Simulation summary

monoclinic AgSc(SeO4)2 (space group C2/m), free carriers (electrons)
functional: r2SCAN with spin–orbit coupling
Seebeck coefficient at 900 K (doping 1e+18 per cm³): -659 μV/K
Seebeck coefficient at 900 K (doping 1e+19 per cm³): -462 μV/K
Seebeck coefficient at 900 K (doping 1e+20 per cm³): -272 μV/K
Seebeck coefficient at 900 K (doping 1e+21 per cm³): -110 μV/K

rhombohedral SrTi(BO3)2 (space group R-3), free carriers (electrons)
functional: r2SCAN with spin–orbit coupling
Seebeck coefficient at 900 K (doping 1e+18 per cm³): -865 μV/K
Seebeck coefficient at 900 K (doping 1e+19 per cm³): -666 μV/K
Seebeck coefficient at 900 K (doping 1e+20 per cm³): -468 μV/K
Seebeck coefficient at 900 K (doping 1e+21 per cm³): -274 μV/K

pyrite-type PdN2, hole transport
functional: HSE06 with spin–orbit coupling
Seebeck coefficient at 900 K (doping 1e+18 per cm³): 6 μV/K
Seebeck coefficient at 900 K (doping 1e+19 per cm³): 12 μV/K
Seebeck coefficient at 900 K (doping 1e+20 per cm³): 70 μV/K
Seebeck coefficient at 900 K (doping 1e+21 per cm³): 166 μV/K

monoclinic Cu2InGaTe2Se2 (space group C2), free carriers (electrons)
functional: r2SCAN with spin–orbit coupling
remark: The undoped crystal's own electrons and holes change the coefficient by 10 μV/K or more up to 10¹⁸ per cm³ at 600 K and up to 10¹⁹ at 900 K, and the second set's often at heavier doping and lower temperature too. Those values hang on the gap, and on giving electrons and holes the same relaxation time. r2SCAN usually makes a gap too narrow. HSE06 gives these bands a gap of 0.84 eV
Seebeck coefficient at 900 K (doping 1e+18 per cm³): -147 μV/K
Seebeck coefficient at 900 K (doping 1e+19 per cm³): -164 μV/K
Seebeck coefficient at 900 K (doping 1e+20 per cm³): -120 μV/K

hexagonal DyMgIn (space group P-62m), free carriers (electrons)
functional: r2SCAN with spin–orbit coupling
remark: The undoped crystal's own electrons and holes change the coefficient by 10 μV/K or more up to 10²¹ per cm³ at 300 K, up to 10²¹ at 600 K and up to 10²¹ at 900 K, and the second set's often at heavier doping and lower temperature too. Those values hang on the overlap, and on giving electrons and holes the same relaxation time. r2SCAN can close a real gap. In the DFT code and without spin-orbit coupling, HSE06 gives these bands no gap
Seebeck coefficient at 900 K (doping 1e+18 per cm³): -28 μV/K
Seebeck coefficient at 900 K (doping 1e+19 per cm³): -28 μV/K
Seebeck coefficient at 900 K (doping 1e+20 per cm³): -31 μV/K
Seebeck coefficient at 900 K (doping 1e+21 per cm³): -42 μV/K

spinel TiS2, hole transport
functional: r2SCAN with spin–orbit coupling
remark: The undoped crystal's own electrons and holes change the coefficient by 10 μV/K or more up to 10¹⁹ per cm³ at 300 K, up to 10²⁰ at 600 K and up to 10²⁰ at 900 K, and the second set's often at heavier doping and lower temperature too. Those values, of which some even have their sign reversed, hang on the gap, and on giving electrons and holes the same relaxation time. r2SCAN usually makes a gap too narrow. HSE06 gives these bands a gap of 0.23 eV
Seebeck coefficient at 900 K (doping 1e+18 per cm³): 12 μV/K
Seebeck coefficient at 900 K (doping 1e+19 per cm³): 18 μV/K
Seebeck coefficient at 900 K (doping 1e+20 per cm³): 75 μV/K
Seebeck coefficient at 900 K (doping 1e+21 per cm³): 136 μV/K

rhombohedral CsZn2(BO3)Cl2 (space group R32), hole transport
functional: HSE06 with spin–orbit coupling
Seebeck coefficient at 900 K (doping 1e+18 per cm³): 762 μV/K
Seebeck coefficient at 900 K (doping 1e+19 per cm³): 564 μV/K
Seebeck coefficient at 900 K (doping 1e+20 per cm³): 365 μV/K
Seebeck coefficient at 900 K (doping 1e+21 per cm³): 167 μV/K

tetragonal AgGaAl4S8 (space group P-42m), free carriers (electrons)
functional: r2SCAN with spin–orbit coupling
Seebeck coefficient at 900 K (doping 1e+18 per cm³): -682 μV/K
Seebeck coefficient at 900 K (doping 1e+19 per cm³): -485 μV/K
Seebeck coefficient at 900 K (doping 1e+20 per cm³): -299 μV/K
Seebeck coefficient at 900 K (doping 1e+21 per cm³): -149 μV/K

orthorhombic WP2 (space group Cmc2_1), free carriers (electrons)
functional: r2SCAN with spin–orbit coupling
remark: The undoped crystal's own electrons and holes change the coefficient by 10 μV/K or more up to 10²¹ per cm³ at 300 K, up to 10²¹ at 600 K and up to 10²¹ at 900 K, and the second set's often at heavier doping and lower temperature too. Those values, of which some even have their sign reversed, hang on the overlap, and on giving electrons and holes the same relaxation time. r2SCAN can close a real gap. HSE06 gives these bands no gap
Seebeck coefficient at 900 K (doping 1e+18 per cm³): 0 μV/K
Seebeck coefficient at 900 K (doping 1e+19 per cm³): 0 μV/K
Seebeck coefficient at 900 K (doping 1e+20 per cm³): -1 μV/K
Seebeck coefficient at 900 K (doping 1e+21 per cm³): -7 μV/K

tetragonal ordered HgTe0.75S0.25 (space group P-4m2), free carriers (electrons)
functional: r2SCAN with spin–orbit coupling
remark: The undoped crystal's own electrons and holes change the coefficient by 10 μV/K or more up to 10¹⁸ per cm³ at 300 K, up to 10¹⁹ at 600 K and up to 10¹⁹ at 900 K, and the second set's often at heavier doping and lower temperature too. Those values hang on the gap, and on giving electrons and holes the same relaxation time. r2SCAN usually makes a gap too narrow
Seebeck coefficient at 900 K (doping 1e+18 per cm³): -61 μV/K
Seebeck coefficient at 900 K (doping 1e+19 per cm³): -80 μV/K
Seebeck coefficient at 900 K (doping 1e+20 per cm³): -84 μV/K

tetragonal AuAlSe2 (space group P4_2/m), hole transport
functional: r2SCAN with spin–orbit coupling
Seebeck coefficient at 900 K (doping 1e+18 per cm³): 681 μV/K
Seebeck coefficient at 900 K (doping 1e+19 per cm³): 483 μV/K
Seebeck coefficient at 900 K (doping 1e+20 per cm³): 288 μV/K
Seebeck coefficient at 900 K (doping 1e+21 per cm³): 118 μV/K

monoclinic Ta2PtSe7 (space group C2/m), free carriers (electrons)
functional: r2SCAN with spin–orbit coupling
remark: The undoped crystal's own electrons and holes change the coefficient by 10 μV/K or more up to 10²⁰ per cm³ at 300 K, up to 10²¹ at 600 K and up to 10²¹ at 900 K, and the second set's often at heavier doping and lower temperature too. Those values hang on the overlap, and on giving electrons and holes the same relaxation time. r2SCAN can close a real gap. HSE06 gives these bands no gap
Seebeck coefficient at 900 K (doping 1e+18 per cm³): -11 μV/K
Seebeck coefficient at 900 K (doping 1e+19 per cm³): -11 μV/K
Seebeck coefficient at 900 K (doping 1e+20 per cm³): -15 μV/K
Seebeck coefficient at 900 K (doping 1e+21 per cm³): -40 μV/K